| formula | symmetry | method | Sommerfeld coefficient γ [mJ/(mol K²)] |
|---|---|---|---|
| rhombohedral Zr₇Cr₆ | R3̄m, #166 | PBEsol+DMFT | 48.30 |